Computed values

formula	space group	case	functional	remark	result
PtInF6	P-1	-	r2SCAN meta-GGA	-	rms vibrational amplitude of Pt in the a direction at 298 K 0.093 Å; b-axis RMS displacement of Pt at 298 K 0.096 Å; rms vibrational amplitude of platinum in the c direction at 298 K 0.099 Å; rms vibrational amplitude of In in the a direction at 298 K 0.100 Å; b-axis RMS displacement of In at 298 K 0.105 Å; rms vibrational amplitude of indium in the c direction at 298 K 0.106 Å
MgPt2Zn2	C2/m	-	r2SCAN meta-GGA	-	abs(C_Q) for Zn 5.99 MHz; highest pure quadrupole resonance frequency of zinc 1.80 MHz
Ti4In2C	I41/amd	-	r2SCAN meta-GGA	-	rigidity modulus 75 GPa; Young's modulus E 188 GPa
Lu2Si2O7	C2/m	at 600 K	r2SCAN meta-GGA	-	median phonon MFP for thermal transport 24 nm; κ-weighted median phonon speed 3.0 km/s; median lifetime of heat-carrying phonons 7.1 ps
La2NiPN	P21/m	-	r2SCAN meta-GGA	-	ΔH_f -1.33 eV per atom
MgGeB2O6	C2/c	-	r2SCAN meta-GGA	-	one-dimensional rms displacement of Mg atoms at 0 K 0.046 Å; one-dimensional rms displacement of Ge atoms at 0 K 0.034 Å; one-dimensional rms displacement of B atoms at 0 K 0.050 Å; one-dimensional rms displacement of O atoms at 0 K 0.049 Å
C20H28N8Na2NiO6	P-1	-	r2SCAN+rVV10	-	net spin moment 0.03 μB/atom
CoGa3 contact on boron phosphide (110)	-	-	r2SCAN with HSE06 band edges	this method failed its lab check	Schottky barrier Φ_n 1.52 eV; Schottky barrier Φ_p 0.43 eV
ordered BeSe0.5S0.5	P-4m2	-	r2SCAN meta-GGA	-	ρ 3.40 g/cm3; energy relative to the most stable decomposition products 16 meV per atom; cohesive energy E_c 4.33 eV per atom
alpha-ThSi2-type LaGe2	-	-	r2SCAN meta-GGA	-	lowest ω_opt(Γ) (< 0 if imaginary) 59.57 1/cm
Rb2LaBiS4	P2/m	-	r2SCAN meta-GGA	-	ΔH_f -1.56 eV per atom
MgCu2TiTe4	I-42m	-	GGA-PBEsol	doubtful	harmonic average of the effective mass of holes over crystal directions 0.553 m_e
PdGaO2	P63/mmc	-	phonons alone in r2SCAN, at 300 K	-	electron mean free path λ at 300 K (r2SCAN) 43.2 nm
VNbMo2O10	P4mm	-	PBEsol+DMFT	-	largest long-lived d-shell local moment in the paramagnetic state 0.637 μ_B; maximum equal-time d-shell moment 1.594 μ_B
V2CrMnSi	R3m	(01-15) surface	r2SCAN meta-GGA	may be polar	surface formation energy 2.61 J m-2
monoclinic ZrO2	P21/c	Ga on Zr's site next to Sr on Zr's site	r2SCAN meta-GGA	-	binding energy of the complex for Ga_Zr[−] + Sr_Zr[2−] → (Ga_Zr-Sr_Zr)[3−] (positive means attraction) 0.15 eV
TiS	P-6m2	-	r2SCAN+rVV10	-	rigidity modulus 110 GPa; Young's modulus E 265 GPa
NaTi6O12	C2/m	-	r2SCAN meta-GGA	-	ΔH_f -3.22 eV per atom
Fr2Sb3	Fmmm	-	r2SCAN+rVV10 shifted to the HSE06 gap	-	long-wavelength index of refraction 3.03; optical dielectric constant 9.18; refractive index at a wavelength of 589 nm 2.55; optical birefringence (λ → ∞) 1.085; birefringence Δn at 589 nm 0.228; photon energy at which the direct absorption coefficient reaches 1 μm⁻¹ 0.78 eV
SrScAu4Zn2	R-3m	-	r2SCAN meta-GGA	-	bulk elastic modulus 73 GPa
Y2CoPt4Ge3	P-4m2	-	r2SCAN meta-GGA	-	4d-projected electron count per Y site in the occupied bands 2.0; centre of gravity of the occupied Y 4d states with respect to the Fermi energy -2.81 eV; 3d-projected electron count per Co site in the occupied bands 7.6; centre of gravity of the occupied Co 3d states with respect to the Fermi energy -2.92 eV; 5d-projected electron count per Pt site in the occupied bands 9.0; centre of gravity of the occupied Pt 5d states with respect to the Fermi energy -4.12 eV
K3Yb(SO4)3	Cc	-	r2SCAN meta-GGA	-	elastic stiffness constant C44 26.3 GPa; elastic stiffness constant C55 20.7 GPa; elastic stiffness constant C66 18.2 GPa; elastic stiffness constant C15 2.1 GPa; elastic stiffness constant C25 -0.4 GPa; elastic stiffness constant C35 3.8 GPa
K4TlY3O8	R-3m	-	r2SCAN shifted to the HSE06 gap	-	long-wavelength index of refraction 1.89; optical dielectric constant 3.57; refractive index at a wavelength of 589 nm 1.94; optical birefringence (λ → ∞) 0.101; birefringence Δn at 589 nm 0.118; reciprocal dispersive power 22
Ag25Bi3O18	P-3	-	r2SCAN meta-GGA	-	m_h* (ab plane) 8.7 m_e; effective hole mass along the crystallographic c axis 7.8 m_e
KNa2YSi6O15	Imma	-	r2SCAN meta-GGA	-	mean K on-site force constant 27 N/m; mean Na on-site force constant 58 N/m; mean Y on-site force constant 259 N/m; mean Si on-site force constant 765 N/m; mean O on-site force constant 351 N/m
VMoTaO6	P42nm	-	MACE-MPA-0 (machine-learned potential)	not the ground state	lowest ω_opt(Γ) (< 0 if imaginary) 75.20 1/cm
C8H8BrN3O2S	P-1	-	r2SCAN+rVV10 shifted to the HSE06 gap	-	long-wavelength index of refraction 1.83; optical dielectric constant 3.33; refractive index at a wavelength of 589 nm 1.88; optical birefringence (λ → ∞) 0.322; birefringence Δn at 589 nm 0.363; reciprocal dispersive power 20
AgCrSe2	R3m	-	r2SCAN meta-GGA	-	mean Ag on-site force constant 42 N/m; mean Cr on-site force constant 159 N/m; mean Se on-site force constant 126 N/m
YAg6Al2	P4/mmm	-	r2SCAN meta-GGA	-	plasma frequency 5.39 eV; root-mean-square Fermi velocity 6.92 ×10⁵ m/s; ρ_0 × λ 12.5 ×10⁻¹⁶ Ω m²; min. plasma freq. 5.23 eV; largest principal value of ω_p 5.47 eV; electrical resistivity times electron mean free path (ρ·λ) for transport along the best axis 12.1 ×10⁻¹⁶ Ω m²
Rb2LuScS4	P-3m1	-	r2SCAN+rVV10	-	high-frequency edge of the phonon DOS 361 1/cm; zone-center wavenumber ν_LO of the highest longitudinal mode 361 1/cm; average phonon frequency ⟨ω⟩ 175 1/cm; Debye temperature from the mean lattice vibrational frequency 336 K; largest frequency gap in the phonon band structure 0 1/cm; ZPE 32.5 meV per atom
SrLaScO4	I4mm	-	TPSS	-	electron band mass 0.70 m_e
Zr(BH4)4	P-43m	-	r2SCAN+rVV10	-	bulk/shear modulus ratio 1.61; longitudinal sound velocity 3.37 km/s; shear-wave speed c_s 1.96 km/s; Debye velocity 2.18 km/s; characteristic Debye temperature Θ 310 K; amorphous limit of the lattice thermal conductivity 0.93 W m⁻¹ K⁻¹